[r2SCAN meta-GGA] NbFe3Co4 (#229): D_calc = 8.44 g cm⁻³, decomposition energy ΔEd (compound minus competing phases) = 136 meV/atom, crystal binding energy relative to isolated atoms = 4.98 eV per atom, density of states at the Fermi level = 0.78 per eV per atom
[r²SCAN+rVV10] MnSe2 (Pnnm): D_calc = 5.39 g cm⁻³, decomposition energy ΔEd (compound minus competing phases) = 82 meV/atom, crystal binding energy relative to isolated atoms = 3.56 eV per atom